DFT results

r2SCAN+rVV10 run on cesium silver protactinium telluride Cs2Ag2PaTe4 in C222, no. 21 finished: total spin moment = 0.00 μB per formula unit
HSE06 hybrid DFT run on Ba2Mn3As2O2 in I4/mmm, no. 139 (remark: not the ground state) finished: magnetic moment = 12.93 μB/formula unit
r2SCAN meta-GGA run on intermetallic V11Mn8Al5 in C2/m, no. 12 finished: net magnetic moment per f.u. = 14.60 μB
r2SCAN meta-GGA run on KSr2Ca2Pt4Zn2P6 in P-3m1, no. 164 finished: net moment per formula unit = 0.00 μB